Crystal & Space group & Method & Result \\
\hline
ReTl$_2$Br$_6$ & Fm$\bar{3}$m & r2SCAN+rVV10 & distance to the convex hull 0.0 meV atom⁻¹; atomization energy per atom 3.12 eV/atom; calculated density 6.65 g/cm³; ΔH$_f$ (incl. SOC) -0.672 eV/atom \\
RuHCl$_5$ & C2/c & r2SCAN+rVV10 & distance to the convex hull 30 meV atom⁻¹; atomization energy per atom 2.94 eV/atom; calculated density 3.16 g/cm³ \\